Pm-3m Ti3InN(100) on Fm-3m TaN(100) | r2SCAN+rVV10 | interface separation energy: 3.42 J m⁻² | smallest cross-interface atomic separation: 1.98 Å | contact potential difference: 0.505 eV
film of Al(100) on Ti₂C(100) | r2SCAN+rVV10 | interface separation energy: 2.85 J m⁻² | smallest cross-interface atomic separation: 2.04 Å | contact potential difference: 0.54 eV
film of Ge₄As₂Te₇(0001) on CaMg₂Bi₂(0001) | r2SCAN+rVV10 | interface separation energy: 0.478 J m⁻² | smallest cross-interface atomic separation: 2.94 Å | interface dipole (ID): 0.227 eV
film of tetragonal YSi₂(103) on YOF(0001) | r2SCAN+rVV10 (remark: this method failed a lab check: work of separation) | interface separation energy: 0.56 J m⁻²
film of V₃B₂(110) on zinc-blende BN(110) | r2SCAN+rVV10 (remark: this method failed a lab check: work of separation) | interface separation energy: 3.52 J m⁻²
film of hexagonal CdS(101̄0) on CaO(100) | r2SCAN+rVV10 | interface separation energy: 0.651 J m⁻² | smallest cross-interface atomic separation: 2.26 Å | interface dipole (ID): 1.93 eV
R32 Ni3S2(21-31) on R-3m RbDyS2(10-14) | r2SCAN+rVV10 (remark: this method failed a lab check: work of separation) | interface separation energy: 0.80 J m⁻²
film of monoclinic HfO₂(111̄) on YTaO₄(111̄) | r2SCAN+rVV10 | interface separation energy: 2.38 J m⁻² | smallest cross-interface atomic separation: 1.91 Å | interface dipole (ID): 0.18 eV
film of Y₂SiO₅(201̄) on ZnV₂O₆(101̄) | r2SCAN+rVV10 | interface separation energy: 1.24 J m⁻² | smallest cross-interface atomic separation: 1.77 Å | interface dipole (ID): -1.00 eV
K(110) on a TiC(001) (rock salt type) substrate | r2SCAN+rVV10 | work of interfacial separation per unit area: 0.85 J m⁻² | work of adhesion W_ad (at most 2γ_metal): 0.26 J m⁻² | contact angle θ: 0 ° | interlayer distance at the interface: 2.81 Å
P-3m1 SrZn2As2(0001) on F-43m InP(111)A, fit 2 | r2SCAN+rVV10 | interface separation energy: 1.02 J m⁻² | smallest cross-interface atomic separation: 2.53 Å | interface dipole (ID): 0.502 eV
film of PbS(100) on PbTe(100) | r2SCAN+rVV10 | interface separation energy: 0.452 J m⁻² | smallest cross-interface atomic separation: 3.32 Å | interface dipole (ID): -0.211 eV
Mo(110) on a CaWO₄(112) (scheelite type) substrate | r2SCAN+rVV10 (remark: this method failed a lab check: a work of adhesion's change between two substrates) | work of interfacial separation per unit area: 1.24 J m⁻² | work of adhesion W_ad (at most 2γ_metal): 1.24 J m⁻² | contact angle θ: 129 °
film of Ta₂GaC(0001) on Ru(101̄1), fit 3 | r2SCAN+rVV10 | interface separation energy: 6.10 J m⁻² | smallest cross-interface atomic separation: 2.44 Å | contact potential difference: -0.0748 eV
film of MoSi₂(001) on MgGeP₂(110) | r2SCAN+rVV10 (remark: this method failed a lab check: work of separation) | interface separation energy: 1.60 J m⁻²
film of YPO₄(100) on InSe(0001) [P6₃/mmc] | r2SCAN+rVV10 | interface separation energy: 0.286 J m⁻² | smallest cross-interface atomic separation: 3.06 Å | interface dipole (ID): 0.00498 eV